Simulation summary

Task: estimate the HSE06 result for Si2Te3 (P-3, No. 147).
Answer: total magnetic moment per formula unit 0.00 μB

Q: What does optB86b-vdW give for andradite (Ca3Fe2Si3O12) (remark: in its own antiferromagnetic order)?
A: The total magnetic moment per formula unit is 0.00 μB.

Q: What does r2SCAN give for Ta6Pt (R-3m, No. 166)?
A: The total magnetic moment per formula unit is 0.00 μB.

Task: estimate the r2SCAN+rVV10 result for NaMnUSe4 (Imma).
Answer: total magnetic moment per formula unit 6.00 μB

Task: estimate the r2SCAN+rVV10 result for BaCaCl8 (P-1, No. 2).
Answer: total magnetic moment per formula unit 0.00 μB

Q: What does r2SCAN+U give for α-PbO2-type MnF2?
A: The total magnetic moment per formula unit is 0.00 μB.

Q: What does r2SCAN give for Sr8TiRuO12 (R-3, No. 148) (remark: another spin order may be lower)?
A: The total magnetic moment per formula unit is 2.00 μB.

Q: What does HSE06+D3 give for TlAg2GaSe4 (I-4, No. 82)?
A: The total magnetic moment per formula unit is 0.00 μB.